Simulation summary

1. orthorhombic silicon phosphide (Cmc21, #36): r²SCAN unit cell volume (Z = 24) 1047 Å³, volume per atom 21.82 Å³
2. GaNaS2 (I-42d, #122): PET-OMAD-S (machine-learned potential) unit cell volume (16 atoms) 361.0 Å³
3. BaSb3 (P21/c, #14): r²SCAN unit cell volume (16 atoms) 597.8 Å³
4. ordered In0.25Ga0.25Al0.5P (P-42m, #111): TM unit cell volume 170.7 Å³, number of atoms in the cell 8
5. SnTi2HfS8 (P3m1, #156): r2SCAN+D3(BJ) unit cell volume (12 atoms) 254.3 Å³
6. BiLi2K (Pmmn, #59): HSE06 unit cell volume (8 atoms) 232.5 Å³
7. Ge2TiSiO8 (Pmmm): vdW-DF3-opt2 unit cell volume 113.1 Å³, number of formula units Z 1, volume per atom 9.423 Å³
8. Al2BeSiAs4 (I-42m, #121): PET-OMat-S (machine-learned potential) unit cell volume 343.5 Å³, number of atoms in the cell 16, volume per atom 21.47 Å³
9. Zn4PdTi5 (Pmmm, #47): r²SCAN unit cell volume (Z = 1) 153.8 Å³, volume per atom 15.38 Å³
10. Y2ZnGeN4 (I-42m, #121): HSE06 unit cell volume (Z = 2) 235.4 Å³, volume per atom 14.71 Å³
11. In3ZnAsS4 (P1, #1): PET-OMAD-S (machine-learned potential) unit cell volume (Z = 1) 225.3 Å³
12. Sn2CuS4 (P4332, #212): r2SCAN+rVV10 unit cell volume (56 atoms) 1183 Å³